SrAuSbSe3 (space group P21/m) was studied in r²SCAN+rVV10, where its principal EFG component V<sub>zz</sub> at the Sr site equals -2.37 ×10²¹ V/m², its strontium electric field gradient (EFG) asymmetry parameter equals 0.31, its magnitude of e²qQ/h at the Sr site equals 17.5 MHz, its highest Sr NQR frequency equals 2.89 MHz, its principal EFG component V<sub>zz</sub> at the Sb site equals -14.9 ×10²¹ V/m² and its antimony electric field gradient (EFG) asymmetry parameter equals 0.14.

FrAs<sub>2</sub> (space group C2/m) was studied in r²SCAN+rVV10, where its principal EFG component V<sub>zz</sub> at the Fr site equals -21.0 ×10²¹ V/m² and its francium electric field gradient (EFG) asymmetry parameter equals 0.84.

Within DFT-r2SCAN, Al<sub>4</sub>CoSc<sub>2</sub>Ge<sub>2</sub> (space group I4/mmm) is found to have a principal EFG component V<sub>zz</sub> at the Ge site of 0.70 ×10²¹ V/m², a germanium electric field gradient (EFG) asymmetry parameter of 0.00, a magnitude of e²qQ/h at the Ge site of 3.31 MHz and a highest Ge NQR frequency of 0.552 MHz.

Pt<sub>2</sub>YSi<sub>2</sub> (space group I4/mmm) was studied in DFT-r2SCAN, where its principal EFG component V<sub>zz</sub> at the Y site equals -1.23 ×10²¹ V/m², its yttrium electric field gradient (EFG) asymmetry parameter equals 0.00 and its silicon electric field gradient (EFG) asymmetry parameter equals 0.00.

Within r²SCAN+U, VRbFr<sub>2</sub>F<sub>6</sub> (space group R-3m) is found to have a principal EFG component V<sub>zz</sub> at the Fr site of 1.55 ×10²¹ V/m², a francium electric field gradient (EFG) asymmetry parameter of 0.00, a principal EFG component V<sub>zz</sub> at the Rb site of -0.182 ×10²¹ V/m², a rubidium electric field gradient (EFG) asymmetry parameter of 0.02, a magnitude of e²qQ/h at the Rb site of 0.588 MHz and a highest Rb NQR frequency of 0.294 MHz.

Within DFT-r2SCAN, GaZnMg<sub>2</sub> (space group Amm2) is found to have a principal EFG component V<sub>zz</sub> at the Zn site of 5.17 ×10²¹ V/m², a zinc electric field gradient (EFG) asymmetry parameter of 0.10, a magnitude of e²qQ/h at the Zn site of 15.3 MHz, a highest Zn NQR frequency of 4.57 MHz, a principal EFG component V<sub>zz</sub> at the Ga site of 7.95 ×10²¹ V/m² and a gallium electric field gradient (EFG) asymmetry parameter of 0.26.

Within DFT-r2SCAN, SrCa2MgNi (space group P4/mmm) is found to have a principal EFG component V<sub>zz</sub> at the Ni site of -5.44 ×10²¹ V/m², a nickel electric field gradient (EFG) asymmetry parameter of 0.00, a magnitude of e²qQ/h at the Ni site of 21.3 MHz and a highest Ni NQR frequency of 10.7 MHz.

Within DFT-r2SCAN, GaTlGeF<sub>6</sub> (space group C2) is found to have a principal EFG component V<sub>zz</sub> at the Tl site of -8.51 ×10²¹ V/m², a thallium electric field gradient (EFG) asymmetry parameter of 0.60, a principal EFG component V<sub>zz</sub> at the Ga site of 9.05 ×10²¹ V/m², a gallium electric field gradient (EFG) asymmetry parameter of 0.11, a magnitude of e²qQ/h at the Ga site of 37.4 MHz and a highest Ga NQR frequency of 18.7 MHz.

PaHg<sub>3</sub>Se<sub>2</sub>Br<sub>6</sub> (space group C2/m) was studied in r²SCAN+rVV10, where its principal EFG component V<sub>zz</sub> at the Se site equals -30.9 ×10²¹ V/m² and its selenium electric field gradient (EFG) asymmetry parameter equals 0.01.

Rb2TlNp2O7 (space group P-1) was studied in r²SCAN+U, where its principal EFG component V<sub>zz</sub> at the Tl site equals -1.54 ×10²¹ V/m² and its thallium electric field gradient (EFG) asymmetry parameter equals 0.13.

Within DFT-r2SCAN, Ga<sub>2</sub>RhLa<sub>8</sub> (space group C2/m) is found to have a principal EFG component V<sub>zz</sub> at the Rh site of -4.00 ×10²¹ V/m², a rhodium electric field gradient (EFG) asymmetry parameter of 0.32, a principal EFG component V<sub>zz</sub> at the Ga site of -3.14 ×10²¹ V/m², a gallium electric field gradient (EFG) asymmetry parameter of 0.81, a magnitude of e²qQ/h at the Ga site of 13.0 MHz and a highest Ga NQR frequency of 7.16 MHz.

Within DFT-r2SCAN, ordered Zr<sub>0.2</sub>Ti<sub>0.8</sub>Pd (space group P4/mmm) is found to have a principal EFG component V<sub>zz</sub> at the Zr site of -8.14 ×10²¹ V/m², a zirconium electric field gradient (EFG) asymmetry parameter of 0.00, a magnitude of e²qQ/h at the Zr site of 34.6 MHz and a highest Zr NQR frequency of 10.4 MHz.